DFT results

## Sc3Ir2Ag (Cmmm)
MACE-MPA-0 (machine-learned potential) results
conventional cell volume: 212.3 Å³
number of formula units Z: 2

## MgO10P2Ti2 (P21/c)
HSE results
conventional cell volume: 348.0 Å³
number of formula units Z: 2
volume per atom: 11.60 Å³

## GeSc2Te4 (C2/m)
r²SCAN results
conventional cell volume (14 atoms): 420.7 Å³

## nickel gallium oxide (NiGaO3) (P63/mmc)
r²SCAN results
conventional cell volume (10 atoms): 99.08 Å³